{"formula": "Mg4CdIn4Ga2O8(PO4)4", "sg": "#12", "xc": "r2SCAN+rVV10", "unit cell volume [Å³]": 862.7, "number of atoms in the cell": 78}
{"formula": "InTeF7", "sg": "P21", "xc": "r2SCAN+rVV10", "conventional cell volume [Å³]": 273.6, "number of formula units Z": 2}
{"formula": "Sn7Ge4Si", "sg": "#156", "xc": "DFT (r2SCAN)", "conventional cell volume [Å³]": 356.2, "number of atoms in the cell": 12}
{"formula": "BaAu3Ga4", "sg": "P4/mmm", "xc": "RPBE", "volume of the conventional unit cell (Z = 1) [Å³]": 187.9, "volume per atom [Å³]": 23.49}
{"formula": "AlGa3AsSb3", "sg": "#25", "xc": "DFT (r2SCAN)", "unit-cell volume [Å³]": 218.4, "number of formula units Z": 1, "volume per atom [Å³]": 27.30}
{"formula": "CaC", "sg": "#15", "xc": "DFT (r2SCAN)", "unit cell volume (Z = 12) [Å³]": 543.1}
{"formula": "ordered InTe0.5S0.5", "sg": "#156", "xc": "r2SCAN+D3(BJ)-ATM", "cell volume (8 atoms) [Å³]": 249.4}
{"formula": "AgZnCl3", "sg": "#36", "xc": "HSE06+D3(BJ)", "cell volume V [Å³]": 473.8, "number of formula units Z": 4, "volume per atom [Å³]": 23.69}
{"formula": "ordered Mg0.5Zn0.5Pd", "sg": "#225", "xc": "DFT (LDA)", "cell volume V (16 atoms) [Å³]": 224.4, "volume per atom [Å³]": 14.03}
{"formula": "Mg3NiO4", "sg": "#65", "xc": "r2SCAN+U", "conventional cell volume (Z = 2) [Å³]": 147.8}
{"formula": "Hf5Al3N", "sg": "P63/mcm", "xc": "DFT (r2SCAN)", "unit-cell volume (Z = 2) [Å³]": 317.3}
{"formula": "ordered Si0.75Sn0.25", "sg": "#225", "xc": "PW91", "conventional cell volume [Å³]": 294.1, "number of atoms in the cell": 16}
{"formula": "MoSi2-type FeAl2", "sg": "#139", "xc": "DFT-PBE", "conventional cell volume (Z = 2) [Å³]": 76.74}
{"formula": "K2HgSnSe4", "sg": "#121", "xc": "DFT-PBEsol", "cell volume V (16 atoms) [Å³]": 447.3}
{"formula": "BaGeN2", "sg": "#15", "xc": "DFT (r2SCAN)", "unit cell volume (16 atoms) [Å³]": 297.6}
{"formula": "alpha-CsCl", "xc": "DFT-PBE", "unit cell volume (2 atoms) [Å³]": 70.02}